First-principles data

Compound	Space group	System	Theory	Remark	Result
Be2SnGeP4	I-4	O on P's site, in the growth that favours it most	r2SCAN with HSE06 band edges	-	formation energy E_f of the defect with charge +1 for a Fermi level at the top of the valence band 3.05 eV; formation energy E_f of the defect with charge 0 for a Fermi level at the top of the valence band 3.46 eV; formation energy E_f of the defect with charge -1 for a Fermi level at the top of the valence band 4.17 eV; formation energy E_f of the defect with charge -2 for a Fermi level at the top of the valence band 5.83 eV; formation energy E_f of the defect with charge -3 for a Fermi level at the top of the valence band 7.76 eV
AlCa3N3	P21/c, monoclinic	nitrogen self-interstitial (N_{i}), optimal growth conditions for forming the defect	r2SCAN with HSE06 band edges	further charges may be stable	formation energy E_f of the defect with charge +1 for a Fermi level at the top of the valence band 1.47 eV; formation energy E_f of the defect with charge 0 for a Fermi level at the top of the valence band 2.54 eV; formation energy E_f of the defect with charge -1 for a Fermi level at the top of the valence band 3.90 eV; formation energy E_f of the defect with charge -3 for a Fermi level at the top of the valence band 9.77 eV
Ta2BaO6	P-31m, trigonal	fluorine at the oxygen position (F_{O}), optimal growth conditions for forming the defect	r2SCAN with HSE06 band edges	-	formation energy E_f of the defect with charge +1 for a Fermi level at the top of the valence band -3.46 eV; formation energy E_f of the defect with charge 0 for a Fermi level at the top of the valence band 1.25 eV; formation energy E_f of the defect with charge -1 for a Fermi level at the top of the valence band 6.00 eV
Zn2Si2AsP3	C2, monoclinic	oxygen at the arsenic position (O_{As}), optimal growth conditions for forming the defect	r2SCAN with HSE06 band edges	-	formation energy E_f of the defect with charge +1 for a Fermi level at the top of the valence band 1.13 eV; formation energy E_f of the defect with charge 0 for a Fermi level at the top of the valence band 2.77 eV; formation energy E_f of the defect with charge -1 for a Fermi level at the top of the valence band 4.07 eV
Ba3SiO5	I4/mcm, tetragonal	missing silicon atom (v_{Si}), optimal growth conditions for forming the defect	r2SCAN with HSE06 band edges	further charges may be stable	formation energy E_f of the defect with charge -4 for a Fermi level at the top of the valence band 10.12 eV
Ga2TeSe4	I4/m	Ga vacancy, in the growth that favours it most	r2SCAN+rVV10 with HSE06 band edges	further charges may be stable	formation energy E_f of the defect with charge -3 for a Fermi level at the top of the valence band 3.68 eV
trirutile MgBi2O6	-	antisite magnesium on the bismuth sublattice (Mg_{Bi}), host decomposition products as atomic reservoirs	r2SCAN with HSE06 band edges	further charges may be stable	formation energy E_f of the defect with charge -2 for a Fermi level at the top of the valence band 6.33 eV; formation energy E_f of the defect with charge -3 for a Fermi level at the top of the valence band 8.16 eV
HgMg4S5	R3m, rhombohedral	missing magnesium atom (v_{Mg}), Wyckoff site 3a, (x, y, z) = (0, 0, 0), atomic chemical potentials minimizing the defect formation energy	r2SCAN with HSE06 band edges	-	formation energy E_f of the defect with charge +2 for a Fermi level at the top of the valence band 1.03 eV; formation energy E_f of the defect with charge +1 for a Fermi level at the top of the valence band 1.99 eV; formation energy E_f of the defect with charge 0 for a Fermi level at the top of the valence band 2.40 eV; formation energy E_f of the defect with charge -1 for a Fermi level at the top of the valence band 2.87 eV; formation energy E_f of the defect with charge -2 for a Fermi level at the top of the valence band 4.04 eV
CdSiAsP	Cc, monoclinic	missing silicon atom (v_{Si}), optimal growth conditions for forming the defect	r2SCAN with HSE06 band edges	-	formation energy E_f of the defect with charge -3 for a Fermi level at the top of the valence band 6.21 eV; formation energy E_f of the defect with charge -4 for a Fermi level at the top of the valence band 7.67 eV
Ag2CdSiS4	Pmn21	Ag vacancy, in the growth that favours it most	r2SCAN with HSE06 band edges	further charges may be stable	formation energy E_f of the defect with charge +1 for a Fermi level at the top of the valence band 1.11 eV; formation energy E_f of the defect with charge -1 for a Fermi level at the top of the valence band 1.09 eV
Cu2HgGeSeS3	Cm	Se vacancy, in the growth that favours it most	r2SCAN with HSE06 band edges	-	formation energy E_f of the defect with charge 0 for a Fermi level at the top of the valence band 0.97 eV; formation energy E_f of the defect with charge -2 for a Fermi level at the top of the valence band 2.79 eV
perovskite ZrBaS3	-	praseodymium at the barium position (Pr_{Ba}), optimal growth conditions for forming the defect	r2SCAN+rVV10 with HSE06 band edges	-	formation energy E_f of the defect with charge +1 for a Fermi level at the top of the valence band -1.71 eV; formation energy E_f of the defect with charge 0 for a Fermi level at the top of the valence band 0.10 eV
Ga3Ru	P42/mnm, tetragonal	missing ruthenium atom (v_{Ru}), optimal growth conditions for forming the defect	r2SCAN with HSE06 band edges	further charges may be stable	formation energy E_f of the defect with charge +2 for a Fermi level at the top of the valence band 1.96 eV; formation energy E_f of the defect with charge +1 for a Fermi level at the top of the valence band 1.89 eV; formation energy E_f of the defect with charge 0 for a Fermi level at the top of the valence band 1.88 eV; formation energy E_f of the defect with charge -2 for a Fermi level at the top of the valence band 2.71 eV
Ga2InAs3	Cc, monoclinic	carbon at the arsenic position (C_{As}), Wyckoff site 4a, (x, y, z) = (0.36, 0.41, 0.11), atomic chemical potentials minimizing the defect formation energy	r2SCAN+rVV10 with HSE06 band edges	-	formation energy E_f of the defect with charge 0 for a Fermi level at the top of the valence band 2.30 eV; formation energy E_f of the defect with charge -1 for a Fermi level at the top of the valence band 2.32 eV
Ruddlesden–Popper Sr3Ti2O7	I4/mmm	interstitial H, in the growth that favours it most	r2SCAN with HSE06 band edges	-	formation energy E_f of the defect with charge +1 for a Fermi level at the top of the valence band -1.54 eV; formation energy E_f of the defect with charge -1 for a Fermi level at the top of the valence band 5.01 eV
AlInMgTe4	I-4, tetragonal	antisite magnesium on the indium sublattice (Mg_{In}), optimal growth conditions for forming the defect	r2SCAN+rVV10 with HSE06 band edges	further charges may be stable	formation energy E_f of the defect with charge 0 for a Fermi level at the top of the valence band 0.95 eV; formation energy E_f of the defect with charge -1 for a Fermi level at the top of the valence band 1.41 eV
Zn2HgTe3	Cc, monoclinic	antisite zinc on the mercury sublattice (Zn_{Hg}), optimal growth conditions for forming the defect	r2SCAN+rVV10 with HSE06 band edges	-	formation energy E_f of the defect with charge 0 for a Fermi level at the top of the valence band 0.05 eV
Al2InAs3	Cc, monoclinic	thulium at the indium position (Tm_{In}), optimal growth conditions for forming the defect	r2SCAN+rVV10 with HSE06 band edges	-	formation energy E_f of the defect with charge 0 for a Fermi level at the top of the valence band 1.89 eV; formation energy E_f of the defect with charge -2 for a Fermi level at the top of the valence band 6.44 eV
valentinite (Sb2O3)	-	tin at the antimony position (Sn_{Sb}), optimal growth conditions for forming the defect	r2SCAN with HSE06 band edges	-	formation energy E_f of the defect with charge 0 for a Fermi level at the top of the valence band 1.49 eV; formation energy E_f of the defect with charge -1 for a Fermi level at the top of the valence band 2.49 eV
K3OI	Pm-3m	interstitial I, in the growth that favours it most	r2SCAN+rVV10 with HSE06 band edges	-	formation energy E_f of the defect with charge 0 for a Fermi level at the top of the valence band 3.51 eV; formation energy E_f of the defect with charge -1 for a Fermi level at the top of the valence band 4.35 eV
ZnSr2Si2O7	P-421m, tetragonal	fluorine at the oxygen position (F_{O}), at (0.36, 0.86, 0.74), Wyckoff 4e, for the growth condition that minimizes the defect's E_f	r2SCAN with HSE06 band edges	-	formation energy E_f of the defect with charge +1 for a Fermi level at the top of the valence band -2.34 eV; formation energy E_f of the defect with charge 0 for a Fermi level at the top of the valence band 2.98 eV; formation energy E_f of the defect with charge -1 for a Fermi level at the top of the valence band 7.43 eV
BaP8	P-1, triclinic	sulfur at the phosphorus position (S_{P}), 2i, frac. coords. 0.1 0.38 0.67, growth conditions minimizing the defect's E_form	r2SCAN with HSE06 band edges	-	formation energy E_f of the defect with charge +1 for a Fermi level at the top of the valence band 0.73 eV; formation energy E_f of the defect with charge 0 for a Fermi level at the top of the valence band 1.58 eV; formation energy E_f of the defect with charge -1 for a Fermi level at the top of the valence band 2.48 eV
HgMg3S4	Pmn21, orthorhombic	lithium at the mercury position (Li_{Hg}), optimal growth conditions for forming the defect	r2SCAN with HSE06 band edges	-	formation energy E_f of the defect with charge +1 for a Fermi level at the top of the valence band 0.96 eV; formation energy E_f of the defect with charge 0 for a Fermi level at the top of the valence band 1.02 eV; formation energy E_f of the defect with charge -1 for a Fermi level at the top of the valence band 1.98 eV
CaTe2O5	P21/c, monoclinic	fluorine at the oxygen position (F_{O}), at (0.48, 0.61, 0.09), Wyckoff 4e, for the growth condition that minimizes the defect's E_f	r2SCAN with HSE06 band edges	further charges may be stable	formation energy E_f of the defect with charge +1 for a Fermi level at the top of the valence band -1.64 eV; formation energy E_f of the defect with charge 0 for a Fermi level at the top of the valence band 1.49 eV; formation energy E_f of the defect with charge -1 for a Fermi level at the top of the valence band 4.45 eV